Calculated properties

crystal, symmetry, method, result
NbAu2, "I4/mmm, no. 139", MACE-MPA-0 (machine-learned potential), unit-cell volume 107.1 Å³; number of atoms in the cell 6
Ga2SeTe2, R-3m, rVV10, "unit cell volume (hexagonal axes, 15 atoms) 395.3 Å³; volume per atom 26.35 Å³"
Tl3VS4, I-43m, DFT-PBEsol, cell volume V 412.0 Å³; number of formula units Z 2
ordered Zr0.5Ti0.5N, "Pmmn, no. 59", DFT-r2SCAN, unit cell volume 86.96 Å³; number of atoms in the cell 8